DFT results

MnNi9Cu2 (space group P4/mmm) by r²SCAN -> field gradient Vzz (Mn) -0.33 ×10²¹ V/m², field gradient's asymmetry (Mn) 0.00, quadrupole coupling size (Mn) 2.66 MHz, highest NQR line (Mn) 0.798 MHz, field gradient Vzz (Cu) 0.04 ×10²¹ V/m²
SrMgNiGa (space group R3m, no. 160) by r²SCAN -> field gradient Vzz (Ga) 11.6 ×10²¹ V/m², field gradient's asymmetry (Ga) 0.00, quadrupole coupling size (Ga) 48.1 MHz, highest NQR line (Ga) 24.0 MHz
NaTl3W2O8 (space group P-3m1) by r²SCAN -> field gradient Vzz (Na) -0.75 ×10²¹ V/m², field gradient's asymmetry (Na) 0.00, quadrupole coupling size (Na) 1.88 MHz, highest NQR line (Na) 0.941 MHz, field gradient Vzz (W) -3.06 ×10²¹ V/m², field gradient's asymmetry (W) 0.00
BaMgRuGa2 (space group P4/mmm) by r²SCAN -> field gradient Vzz (Ga) -19.3 ×10²¹ V/m², field gradient's asymmetry (Ga) 0.37, quadrupole coupling size (Ga) 79.9 MHz, highest NQR line (Ga) 40.8 MHz
TmCoGe (space group Pnma, no. 62) by r²SCAN -> field gradient Vzz (Co) -5.81 ×10²¹ V/m², field gradient's asymmetry (Co) 0.71, quadrupole coupling size (Co) 59.0 MHz, highest NQR line (Co) 12.0 MHz, field gradient Vzz (Ge) -4.09 ×10²¹ V/m², field gradient's asymmetry (Ge) 0.66
NiPt4Cu4 (space group I4/mmm, no. 139) by r²SCAN -> field gradient Vzz (Ni) 0.61 ×10²¹ V/m², field gradient's asymmetry (Ni) 0.00, quadrupole coupling size (Ni) 2.38 MHz, highest NQR line (Ni) 1.19 MHz, field gradient Vzz (Cu) 0.75 ×10²¹ V/m², field gradient's asymmetry (Cu) 0.22
Yb2PdGe6 (space group Amm2, no. 38) by r²SCAN -> field gradient Vzz (Pd) -5.61 ×10²¹ V/m², field gradient's asymmetry (Pd) 0.58, quadrupole coupling size (Pd) 89.6 MHz, highest NQR line (Pd) 25.4 MHz
ScIr2PdB (space group P4/mmm) by r²SCAN -> field gradient Vzz (B) 0.80 ×10²¹ V/m², field gradient's asymmetry (B) 0.00, quadrupole coupling size (B) 0.782 MHz, highest NQR line (B) 0.391 MHz
MnF4 (space group I41/a) by r2SCAN+U -> field gradient Vzz (Mn) 3.97 ×10²¹ V/m², field gradient's asymmetry (Mn) 0.23, quadrupole coupling size (Mn) 31.7 MHz, highest NQR line (Mn) 9.39 MHz
Hf3Sn2S8 (space group C2/m, no. 12) by r²SCAN -> field gradient Vzz (Sn) -6.13 ×10²¹ V/m², field gradient's asymmetry (Sn) 0.52
InSb2Te (space group C2/m, no. 12) by r2SCAN+rVV10 -> field gradient Vzz (In) -13.0 ×10²¹ V/m², field gradient's asymmetry (In) 0.05, quadrupole coupling size (In) 242 MHz, highest NQR line (In) 40.3 MHz, field gradient Vzz (Sb) -5.01 ×10²¹ V/m², field gradient's asymmetry (Sb) 0.96
Ca3IrAg (space group Fmmm, no. 69) by r²SCAN -> field gradient Vzz (Ag) 2.92 ×10²¹ V/m²
GdRu2Ge2 (space group I4/mmm, no. 139) by r²SCAN -> field gradient Vzz (Gd) -19.0 ×10²¹ V/m², field gradient's asymmetry (Gd) 0.00, quadrupole coupling size (Gd) 585 MHz, highest NQR line (Gd) 292 MHz, field gradient Vzz (Ru) 4.44 ×10²¹ V/m², field gradient's asymmetry (Ru) 0.00
HoRh4B4 (space group P42/nmc) by r²SCAN -> field gradient Vzz (Rh) -3.02 ×10²¹ V/m², field gradient's asymmetry (Rh) 0.51, field gradient Vzz (B) -0.42 ×10²¹ V/m², field gradient's asymmetry (B) 0.46, quadrupole coupling size (B) 0.416 MHz, highest NQR line (B) 0.215 MHz
Y2Ni12P7 (space group P-3, no. 147) by r²SCAN -> field gradient Vzz (Y) -1.47 ×10²¹ V/m², field gradient's asymmetry (Y) 0.00
La3CoRu (space group P2_1/m, no. 11) by r²SCAN -> field gradient Vzz (Co) 6.30 ×10²¹ V/m², field gradient's asymmetry (Co) 0.91, quadrupole coupling size (Co) 64.0 MHz, highest NQR line (Co) 12.5 MHz, field gradient Vzz (Ru) 13.4 ×10²¹ V/m², field gradient's asymmetry (Ru) 0.81